Calculated properties

Mn3Cu3As2N in No. 189; r2SCAN; total magnetic moment: 0.00 μB/formula unit
Bi11CrF36 in No. 5; PBEsol (remark: the magnetic order is undecided); total magnetic moment: 3.00 μB/formula unit
PrNdSb2 in No. 166; r2SCAN+rVV10 (remark: 4f moments left out); total magnetic moment: 0.00 μB/formula unit
Ba2PtO3 in No. 44; r2SCAN; total magnetic moment: 0.00 μB/formula unit
NiTh5O8 in No. 164; r2SCAN (remark: the magnetic order is undecided); total magnetic moment: 0.67 μB/formula unit
FeCo7 in No. 47; r2SCAN; total magnetic moment: 15.38 μB/formula unit
BaCeCl4 in No. 15; r2SCAN+U; total magnetic moment: 0.00 μB/formula unit
AgCuGaBS4 in No. 7; r2SCAN+rVV10; total magnetic moment: 0.00 μB/formula unit
Ba3SrLu2Bi2O12 in No. 115; r2SCAN; total magnetic moment: 0.00 μB/formula unit
Rb2Zn2P2Cl in No. 139; PBEsol; total magnetic moment: 0.00 μB/formula unit
TbCrO4 in I41/amd; HSE06 (remark: 4f moments left out; the magnetic order is undecided); total magnetic moment: 1.00 μB/formula unit
Tl2CrFI3 in Immm; PBEsol (remark: another spin order may be lower); total magnetic moment: 3.99 μB/formula unit
Hf3Ga2 in No. 127; PBE; total magnetic moment: 0.00 μB/formula unit
PdFe6 in C2/m; SCAN+rVV10; total magnetic moment: 16.79 μB/formula unit
CeZr2GeO8 in No. 121; r2SCAN; total magnetic moment: 0.00 μB/formula unit
CaCu5RuV6O23 in No. 4; r2SCAN+U+rVV10; total magnetic moment: 0.00 μB/formula unit
LiCuVO4 in No. 74; r2SCAN; total magnetic moment: 0.00 μB/formula unit
Tm5URu6 in Immm; r2SCAN (remark: 4f moments left out); total magnetic moment: 0.00 μB/formula unit
Tl2BaTe2 in R-3m; r2SCAN+rVV10; total magnetic moment: 0.00 μB/formula unit
CsFe4Se4 in Amm2; r2SCAN; total magnetic moment: 0.00 μB/formula unit
K3MoTe4 in No. 217; vdW-DF-cx (remark: another spin order may be lower); total magnetic moment: 0.86 μB/formula unit
BaSr4Ca in No. 12; r2SCAN; total magnetic moment: 0.00 μB/formula unit
Fe2Co7Pt3 in No. 8; BEEF-vdW (remark: another spin order may be lower); total magnetic moment: 18.21 μB/formula unit
Rb2VTe3 in No. 2; r2SCAN+rVV10; total magnetic moment: 0.00 μB/formula unit